Simulation summary

With r2SCAN meta-GGA, we obtain for Tm6Co30P19 [P-6] a mean Bader charge (Tm) of 1.66 e, a mean Bader charge (Co) of 0.10 e and a mean Bader charge (P) of -0.68 e.

Calculations on Mg3Pd5 intermetallic [Cmmm, no. 65] with r2SCAN meta-GGA yield a mean Bader charge (Mg) of 1.59 e and a mean Bader charge (Pd) of -0.96 e.

With r2SCAN+rVV10, we obtain for C9H16B10N2 [P-1, no. 2] a mean Bader charge (C) of -0.24 e, a mean Bader charge (H) of -0.29 e, a mean Bader charge (B) of 0.97 e and a mean Bader charge (N) of -1.44 e.

Calculations on CrMnCo4 intermetallic [C2/m, no. 12] with r2SCAN meta-GGA yield a mean Bader charge (Cr) of 0.62 e, a mean Bader charge (Mn) of 0.38 e and a mean Bader charge (Co) of -0.25 e.

With r2SCAN meta-GGA, we obtain for calcium platinum copper germanide (Ca2PtCu4Ge3) [P-4m2, no. 115] a mean Bader charge (Ca) of 1.42 e, a mean Bader charge (Pt) of -0.92 e, a mean Bader charge (Cu) of -0.18 e and a mean Bader charge (Ge) of -0.40 e.

With r2SCAN meta-GGA, we obtain for LaTiPt2Al intermetallic [I-4m2, no. 119] a mean Bader charge (La) of 1.60 e, a mean Bader charge (Ti) of 1.41 e, a mean Bader charge (Pt) of -2.37 e and a mean Bader charge (Al) of 1.72 e.

With r2SCAN meta-GGA, we obtain for Ta3Mo8 [C2/m] a mean Bader charge (Ta) of 0.61 e and a mean Bader charge (Mo) of -0.23 e.

With r2SCAN meta-GGA, we obtain for Tl2NiPd3Se6 [P-3m1] a mean Bader charge (Tl) of 0.56 e, a mean Bader charge (Ni) of 0.55 e, a mean Bader charge (Pd) of 0.12 e and a mean Bader charge (Se) of -0.34 e.

With r2SCAN meta-GGA, we obtain for Sc6Mg2CN [Fm-3m, no. 225] a mean Bader charge (Sc) of 1.25 e, a mean Bader charge (Mg) of -1.43 e, a mean Bader charge (C) of -2.51 e and a mean Bader charge (N) of -2.11 e.

With r2SCAN+rVV10, we obtain for C18H22Br4Hg2S2 [P-1, no. 2] a mean Bader charge (Hg) of 0.68 e, a mean Bader charge (C) of -0.04 e, a mean Bader charge (H) of 0.05 e, a mean Bader charge (S) of 0.05 e and a mean Bader charge (Br) of -0.48 e.

Calculations on Zn2MnO3 [Cc] with r2SCAN+U yield a mean Bader charge (Zn) of 1.27 e, a mean Bader charge (Mn) of 1.44 e and a mean Bader charge (O) of -1.33 e.

With r2SCAN meta-GGA, we obtain for magnesium scandium niobium nitride (Mg4ScNb3N8) [R-3m, no. 166] a mean Bader charge (Mg) of 1.73 e, a mean Bader charge (Sc) of 1.86 e, a mean Bader charge (Nb) of 2.23 e and a mean Bader charge (N) of -1.93 e.

With r2SCAN meta-GGA, we obtain for V3Mn2Al intermetallic [P4mm, no. 99] a mean Bader charge (V) of 0.39 e, a mean Bader charge (Mn) of -0.67 e and a mean Bader charge (Al) of 0.17 e.

Calculations on Y8Co intermetallic [P-62m, no. 189] with r2SCAN meta-GGA yield a mean Bader charge (Y) of 0.29 e and a mean Bader charge (Co) of -2.34 e.

With r2SCAN meta-GGA, we obtain for Hf2ZrCo2 [P4/mbm] a mean Bader charge (Hf) of 1.22 e, a mean Bader charge (Zr) of 0.84 e and a mean Bader charge (Co) of -1.64 e.

With r2SCAN+rVV10, we obtain for C6H4B2O4 [Pbca, no. 61] a mean Bader charge (C) of 0.35 e, a mean Bader charge (H) of -0.27 e, a mean Bader charge (B) of 2.24 e and a mean Bader charge (O) of -1.37 e.

Calculations on Ba2IrPtAl4 intermetallic [Amm2, no. 38] with r2SCAN meta-GGA yield a mean Bader charge (Ba) of 1.19 e, a mean Bader charge (Ir) of -4.12 e, a mean Bader charge (Pt) of -3.68 e and a mean Bader charge (Al) of 1.36 e.

Calculations on Ti2Pt2Cu2ZnAl [P-4m2, no. 115] with r2SCAN meta-GGA yield a mean Bader charge (Ti) of 1.51 e, a mean Bader charge (Pt) of -2.18 e, a mean Bader charge (Cu) of -0.37 e, a mean Bader charge (Zn) of 0.26 e and a mean Bader charge (Al) of 1.82 e.

Calculations on FrBiMgTe3 [P21/m] with r2SCAN+rVV10 yield a mean Bader charge (Fr) of 0.79 e, a mean Bader charge (Bi) of 0.85 e, a mean Bader charge (Mg) of 1.59 e and a mean Bader charge (Te) of -1.08 e.

Calculations on Ti2Fe3Al intermetallic [P63/mmc, no. 194] with r2SCAN meta-GGA yield a mean Bader charge (Ti) of 1.25 e, a mean Bader charge (Fe) of -1.19 e and a mean Bader charge (Al) of 1.09 e.

Calculations on scandium hafnium zinc nitride (ScHf2ZnN) [P4/mmm, no. 123] with r2SCAN meta-GGA yield a mean Bader charge (Sc) of 1.44 e, a mean Bader charge (Hf) of 1.15 e, a mean Bader charge (Zn) of -1.60 e and a mean Bader charge (N) of -2.14 e.

Calculations on MgCoSn4 [P4/mmm] with r2SCAN meta-GGA yield a mean Bader charge (Mg) of 1.50 e, a mean Bader charge (Co) of -0.45 e and a mean Bader charge (Sn) of -0.26 e.

Calculations on CsPu3F9 [P-6m2] with r2SCAN+U yield a mean Bader charge (Cs) of 0.95 e, a mean Bader charge (Pu) of 2.11 e and a mean Bader charge (F) of -0.81 e.

With r2SCAN+rVV10, we obtain for rubidium nickel uranium telluride (RbNiUTe3) [P21/m, no. 11] a mean Bader charge (Rb) of 0.79 e, a mean Bader charge (Ni) of 0.08 e, a mean Bader charge (U) of 1.69 e and a mean Bader charge (Te) of -0.85 e.

Calculations on potassium silver chromium oxide (KAgCr2O7) [Pnma, no. 62] with r2SCAN meta-GGA yield a mean Bader charge (K) of 0.90 e, a mean Bader charge (Ag) of 0.92 e, a mean Bader charge (Cr) of 2.16 e and a mean Bader charge (O) of -0.88 e.

With r2SCAN meta-GGA, we obtain for Ti4Sb2P [Pbam, no. 55] a mean Bader charge (Ti) of 1.21 e, a mean Bader charge (Sb) of -1.42 e and a mean Bader charge (P) of -1.99 e.

Calculations on Ca2Pt4Zn3 intermetallic [Cmce, no. 64] with r2SCAN meta-GGA yield a mean Bader charge (Ca) of 1.41 e, a mean Bader charge (Pt) of -1.00 e and a mean Bader charge (Zn) of 0.40 e.

With r2SCAN meta-GGA, we obtain for MnRh6Ga5 intermetallic [Cmmm, no. 65] a mean Bader charge (Mn) of 0.89 e, a mean Bader charge (Rh) of -0.69 e and a mean Bader charge (Ga) of 0.65 e.

Calculations on YbCd(OH)2Br2 [P3m1] with r2SCAN+rVV10 yield a mean Bader charge (Yb) of 1.69 e, a mean Bader charge (Cd) of 1.19 e, a mean Bader charge (O) of -1.30 e, a mean Bader charge (H) of 0.58 e and a mean Bader charge (Br) of -0.72 e.

Calculations on Sc4TaRu5 intermetallic [P4/mmm, no. 123] with r2SCAN meta-GGA yield a mean Bader charge (Sc) of 1.49 e, a mean Bader charge (Ta) of 1.32 e and a mean Bader charge (Ru) of -1.45 e.

Calculations on La4Zn3 [R-3m] with r2SCAN meta-GGA yield a mean Bader charge (La) of 0.98 e and a mean Bader charge (Zn) of -1.31 e.

Calculations on Mo4Al17 [C2/c] with r2SCAN meta-GGA yield a mean Bader charge (Mo) of -2.30 e and a mean Bader charge (Al) of 0.54 e.